Simulation summary

We ran r2SCAN+rVV10 with HSE06 band edges on S vacancy in Ge4SeS3 (P-1) (site 2i at 0.3 0.81 0.85, in the growth that favours it most) (remark: further charges may be stable) and found that its formation energy with Fermi level in mid gap is 1.79 eV.
When F on O's site in BeO (P42/mnm) (in the growth that favours it most) is calculated with r2SCAN with HSE06 band edges, the formation energy with Fermi level in mid gap is 0.51 eV.
We ran r2SCAN with HSE06 band edges on As on Sn's site in Ta2FePtSn2 (I-42d) (in the growth that favours it most) (remark: further charges may be stable) and found that its formation energy with Fermi level in mid gap is 1.04 eV.
We ran r2SCAN with HSE06 band edges on S vacancy in Zn4SeS3 (R3m) (site 3a at 0 0 0.56, in the growth that favours it most) (remark: further charges may be stable) and found that its formation energy with Fermi level in mid gap is 2.14 eV.
We ran r2SCAN+rVV10 with HSE06 band edges on Ga-site Si (Si(Ga)) in Ag2Ga2TeSe3 (C2) (at the defect's most favorable μ limit) and found that its formation energy with Fermi level in mid gap is 0.54 eV.
We ran r2SCAN with HSE06 band edges on a F vacancy defect (Vac(F)) in silver hexafluorotitanate (P4_2/mnm) (4f (0.25, 0.25, 0), growth limit minimizing the defect's ΔHf) and found that its formation energy with Fermi level in mid gap is 1.46 eV.
When Bi on Ca's site in Ca2AgBiS4 (Fmm2) (in the growth that favours it most) is calculated with r2SCAN with HSE06 band edges, the formation energy with Fermi level in mid gap is 0.05 eV.
We ran r2SCAN with HSE06 band edges on La on Ca's site in CaGa2O4 (P21/c) (site 4e at -0.0 0.21 0.13, in the growth that favours it most) and found that its formation energy with Fermi level in mid gap is -0.99 eV.
When the Ge self-interstitial (Ge(i)) in PtIn6Ge2O9 (Fm-3m) (at the defect's most favorable μ limit) is calculated with r2SCAN with HSE06 band edges (remark: further charges may be stable), the formation energy with Fermi level in mid gap is 4.57 eV.
When the Se self-interstitial (Se(i)) in Cd3Te2Se (Cc) (at the defect's most favorable μ limit) is calculated with r2SCAN+rVV10 with HSE06 band edges, the formation energy with Fermi level in mid gap is 1.82 eV.
We ran r2SCAN with HSE06 band edges on N on S's site in HoCuS2 (Pnma) (site 4c at 0.3 0.25 0.26, in the growth that favours it most) (remark: further charges may be stable) and found that its formation energy with Fermi level in mid gap is 1.69 eV.
We ran r2SCAN with HSE06 band edges on Ba-site La (La(Ba)) in Ba5Si2N6 (P2_12_12_1) (4a site at x = 0.09, y = 0.63, z = 0.01, in equilibrium with the competing phases the host would decompose into) (remark: further charges may be stable) and found that its formation energy with Fermi level in mid gap is -0.04 eV.